Simulation summary

According to DFT-r2SCAN, CaPt₂Si₂ [I4/mmm] has an interband imaginary permittivity ε″ at 0.5 eV of 41, an interband imaginary permittivity ε″ at 0.75 eV of 35, an interband imaginary permittivity ε″ at 1 eV of 26, an interband imaginary permittivity ε″ at 1.25 eV of 24, an interband imaginary permittivity ε″ at 1.5 eV of 23 and an interband imaginary permittivity ε″ at 2 eV of 17.

At the r2SCAN+rVV10 level, Sr₆RhPd [Amm2] shows an interband imaginary permittivity ε″ at 3 eV of 5.3 and an interband imaginary permittivity ε″ at 5 eV of 2.0.

According to DFT-r2SCAN, Ir₃Zn₂ [R3̄m] has an interband imaginary permittivity ε″ at 0.5 eV of 31, an interband imaginary permittivity ε″ at 0.75 eV of 28, an interband imaginary permittivity ε″ at 1 eV of 61, an interband imaginary permittivity ε″ at 1.25 eV of 61, an interband imaginary permittivity ε″ at 1.5 eV of 51 and an interband imaginary permittivity ε″ at 2 eV of 27.

According to DFT-r2SCAN, CaMg₂Ag₄Zn [R3̄m] has an interband imaginary permittivity ε″ at 3 eV of 6.2 and an interband imaginary permittivity ε″ at 5 eV of 3.3.

At the DFT-r2SCAN level, Ta5NbRh2 [P-4m2] shows an interband imaginary permittivity ε″ at 3 eV of 17 and an interband imaginary permittivity ε″ at 5 eV of 9.9.

At the DFT-r2SCAN level, Ca2Pd5Zn2Bi [P4/mbm] shows an interband imaginary permittivity ε″ at 3 eV of 9.6 and an interband imaginary permittivity ε″ at 5 eV of 5.6.

At the r2SCAN+rVV10 level, LaTh3Bi4 [Cmmm] shows an interband imaginary permittivity ε″ at 0.5 eV of 3.6, an interband imaginary permittivity ε″ at 0.75 eV of 2.0, an interband imaginary permittivity ε″ at 1 eV of 1.7, an interband imaginary permittivity ε″ at 1.25 eV of 3.0, an interband imaginary permittivity ε″ at 1.5 eV of 5.2 and an interband imaginary permittivity ε″ at 2 eV of 6.2.

At the DFT-r2SCAN level, La₂RuSn₄ [Amm2] shows an interband imaginary permittivity ε″ at 3 eV of 13 and an interband imaginary permittivity ε″ at 5 eV of 8.2.

At the DFT-r2SCAN level, Ag2CuInSe4 [I-42m] shows an interband imaginary permittivity ε″ at 3 eV of 7.1 and an interband imaginary permittivity ε″ at 5 eV of 6.8.

At the DFT-r2SCAN level, SmCu₂Sn₂ [P4/nmm] shows an interband imaginary permittivity ε″ at 0.5 eV of 61, an interband imaginary permittivity ε″ at 0.75 eV of 30, an interband imaginary permittivity ε″ at 1 eV of 19, an interband imaginary permittivity ε″ at 1.25 eV of 18, an interband imaginary permittivity ε″ at 1.5 eV of 19 and an interband imaginary permittivity ε″ at 2 eV of 22.

According to DFT-r2SCAN, Pd₅SnSi [P4/mmm] has an interband imaginary permittivity ε″ at 3 eV of 11 and an interband imaginary permittivity ε″ at 5 eV of 5.7.

According to DFT-r2SCAN, ScCoSi₃ [Cmmm] has an interband imaginary permittivity ε″ at 0.5 eV of 50, an interband imaginary permittivity ε″ at 0.75 eV of 25, an interband imaginary permittivity ε″ at 1 eV of 15, an interband imaginary permittivity ε″ at 1.25 eV of 13, an interband imaginary permittivity ε″ at 1.5 eV of 11 and an interband imaginary permittivity ε″ at 2 eV of 14.